Computed values

With r2SCAN+rVV10 with HSE06 band edges, we obtain for In4Se3(010) on top of ZnAl2Te4(100) a ΔEv (In4Se3 relative to ZnAl2Te4) of 2.10 eV and a ΔEc (In4Se3 relative to ZnAl2Te4) of 0.524 eV.
Calculations on P63/m Si3N4(11-20) on P212121 BaSiO3(001) with r2SCAN+rVV10 with HSE06 band edges yield a ΔEv (Si3N4 relative to BaSiO3) of 2.66 eV and a ΔEc (Si3N4 relative to BaSiO3) of 1.99 eV.
With r2SCAN+rVV10 with HSE06 band edges, we obtain for Li2Se(111) on top of SrCuAs(0001) a ΔEv (Li2Se relative to SrCuAs) of -2.43 eV and a ΔEc (Li2Se relative to SrCuAs) of 0.721 eV.
Calculations on Fm-3m LiCl(100) on Pbcn MgNb2O6(110) with r2SCAN+rVV10 with HSE06 band edges yield a ΔEv (LiCl relative to MgNb2O6) of 0.626 eV and a ΔEc (LiCl relative to MgNb2O6) of 3.34 eV.
Calculations on CuInSe2(110) on top of AgInS2(110), lattice match 2 with r2SCAN+rVV10 (remark: not checked against measurements) yield a ΔEv (CuInSe2 relative to AgInS2) of 0.76 eV and a ΔEc (CuInSe2 relative to AgInS2) of -0.02 eV.
With r2SCAN+rVV10 with HSE06 band edges, we obtain for Y2Ti2O7(110) on top of tetragonal BaTiO3(110) a ΔEv (Y2Ti2O7 relative to BaTiO3) of -0.12 eV and a ΔEc (Y2Ti2O7 relative to BaTiO3) of 1.10 eV.
With r2SCAN+rVV10 with HSE06 band edges, we obtain for F-43m AlAs(110) on P-3m1 SrMg2As2(0001) a ΔEv (AlAs relative to SrMg2As2) of 0.08 eV and a ΔEc (AlAs relative to SrMg2As2) of 0.20 eV.
Calculations on P-4m2 InGaP2(100) [zincblende (110)] on I-42d CuGaSe2(110) with r2SCAN+rVV10 with dielectric-dependent hybrid r2SCAN band edges (remark: not checked against measurements) yield a ΔEv (InGaP2 relative to CuGaSe2) of -0.18 eV and a ΔEc (InGaP2 relative to CuGaSe2) of 0.40 eV.
With r2SCAN+rVV10 with HSE06 band edges, we obtain for Fm-3m SrCl2(110) on P63/mmc InSe(0001) a ΔEv (SrCl2 relative to InSe) of -1.63 eV and a ΔEc (SrCl2 relative to InSe) of 3.89 eV.
With r2SCAN+rVV10 with HSE06 band edges, we obtain for CaF2(111) on top of Al6Ge5(11-20) a ΔEv (CaF2 relative to Al6Ge5) of -6.54 eV and a ΔEc (CaF2 relative to Al6Ge5) of 2.15 eV.
Calculations on Fm-3m CsF(100) on C2/c Lu2SiO5(10-1) with r2SCAN+rVV10 with HSE06 band edges yield a ΔEv (CsF relative to Lu2SiO5) of -0.50 eV and a ΔEc (CsF relative to Lu2SiO5) of 0.33 eV.
Calculations on AlGaAs2(100) [zincblende (110)] on top of CuAlSe2(110) with r2SCAN+rVV10 with dielectric-dependent hybrid r2SCAN band edges (remark: not checked against measurements) yield a ΔEv (AlGaAs2 relative to CuAlSe2) of 0.53 eV and a ΔEc (AlGaAs2 relative to CuAlSe2) of -0.17 eV.
With r2SCAN+rVV10 with HSE06 band edges, we obtain for F-43m GaAs(110) on Pmc21 ScAlN2(010) [wurtzite (10-10)], fit 2 a ΔEv (GaAs relative to ScAlN2) of 2.10 eV and a ΔEc (GaAs relative to ScAlN2) of -0.799 eV.
With r2SCAN+rVV10 with HSE06 band edges, we obtain for CaS(100) on top of MgO(100) a ΔEv (CaS relative to MgO) of 1.18 eV and a ΔEc (CaS relative to MgO) of -2.11 eV.
Calculations on InSb(111)A on top of rhombohedral Al2O3(0001) with r2SCAN+rVV10 with HSE06 band edges yield a ΔEv (InSb relative to Al2O3) of 2.78 eV and a ΔEc (InSb relative to Al2O3) of -5.20 eV.
Calculations on Fm-3m MgS(100) on C2/c BiVO4(010) with r2SCAN+rVV10 with HSE06 band edges yield a ΔEv (MgS relative to BiVO4) of 1.75 eV and a ΔEc (MgS relative to BiVO4) of 2.45 eV.
With r2SCAN+rVV10 with HSE06 band edges, we obtain for Sb2S3(100) on top of KMgH3(110) a ΔEv (Sb2S3 relative to KMgH3) of 0.490 eV and a ΔEc (Sb2S3 relative to KMgH3) of -1.34 eV.
Calculations on R-3m YOF(0001) on Cmce P(010) with r2SCAN+rVV10 with HSE06 band edges yield a ΔEv (YOF relative to P) of -2.92 eV and a ΔEc (YOF relative to P) of 3.35 eV.
With r2SCAN+rVV10 with HSE06 band edges, we obtain for cubic CdS(110) on top of BaSnF6(01-12) a ΔEv (CdS relative to BaSnF6) of 4.04 eV and a ΔEc (CdS relative to BaSnF6) of -1.60 eV.
With r2SCAN+rVV10 with HSE06 band edges, we obtain for MgF2(100) on top of Ca4P2O(001) a ΔEv (MgF2 relative to Ca4P2O) of -6.10 eV and a ΔEc (MgF2 relative to Ca4P2O) of 1.50 eV.
Calculations on Ga2AsP(112) [zincblende (110)] on top of KErTe2(10-14) with r2SCAN+rVV10 with HSE06 band edges (remark: 4f levels left out) yield a ΔEv (Ga2AsP relative to KErTe2) of -0.0127 eV and a ΔEc (Ga2AsP relative to KErTe2) of 0.101 eV.
With r2SCAN+rVV10 with HSE06 band edges, we obtain for CdTe(111)B on top of hexagonal MoTe2(0001) a ΔEv (CdTe relative to MoTe2) of 0.324 eV and a ΔEc (CdTe relative to MoTe2) of 0.407 eV. Experimentally, the interface of MoTe2 with CdTe has a valence band offset of 0.03 eV (MoTe2's edge is the higher, CdTe(111) film on MoTe2(0001), photoemission).
Calculations on SrCN2(01-12) on top of Ca3AsN(100) with r2SCAN+rVV10 with HSE06 band edges yield a ΔEv (SrCN2 relative to Ca3AsN) of -2.42 eV and a ΔEc (SrCN2 relative to Ca3AsN) of 0.359 eV.
With r2SCAN+rVV10 with HSE06 band edges, we obtain for TiS2(0001) on top of K2SnCl6(111) a ΔEv (TiS2 relative to K2SnCl6) of 1.53 eV and a ΔEc (TiS2 relative to K2SnCl6) of -1.55 eV.
With r2SCAN+rVV10 with HSE06 band edges, we obtain for KTbS2(0001) on top of trigonal La2O3(0001) (remark: 4f levels left out) a ΔEv (KTbS2 relative to La2O3) of 3.25 eV and a ΔEc (KTbS2 relative to La2O3) of 1.12 eV.
With r2SCAN+rVV10 with HSE06 band edges, we obtain for AlAs(110) on top of rhombohedral MoS2(0001) a ΔEv (AlAs relative to MoS2) of -0.05 eV and a ΔEc (AlAs relative to MoS2) of 0.52 eV.
Calculations on P42/mmc PtS(110) on Fd-3m CoCr2O4(111) with r2SCAN+rVV10 with HSE06 band edges yield a ΔEv (PtS relative to CoCr2O4) of 0.80 eV and a ΔEc (PtS relative to CoCr2O4) of -1.48 eV.
Calculations on TlInSe2(211) on top of monoclinic Ga2O3(100) with r2SCAN+rVV10 with HSE06 band edges yield a ΔEv (TlInSe2 relative to Ga2O3) of 3.25 eV.
Calculations on CaH2(001) on top of CrI3(0001) with r2SCAN+rVV10 with HSE06 band edges yield a ΔEv (CaH2 relative to CrI3) of 0.67 eV and a ΔEc (CaH2 relative to CrI3) of 3.32 eV.
With r2SCAN+rVV10 with HSE06 band edges, we obtain for Fm-3m KI(110) on I-42d CuGaTe2(110) a ΔEv (KI relative to CuGaTe2) of -1.94 eV and a ΔEc (KI relative to CuGaTe2) of 1.58 eV.
Calculations on InGaAs2(112) [zincblende (110)] on top of CuInSe2(110), lattice match 2 with HSE06 hybrid DFT (remark: not checked against measurements) yield a ΔEv (InGaAs2 relative to CuInSe2) of 0.27 eV and a ΔEc (InGaAs2 relative to CuInSe2) of 0.12 eV.
With r2SCAN+rVV10 with HSE06 band edges, we obtain for BaNiF6(11-20) on top of hexagonal MoTe2(0001) a ΔEv (BaNiF6 relative to MoTe2) of -3.34 eV and a ΔEc (BaNiF6 relative to MoTe2) of -0.563 eV.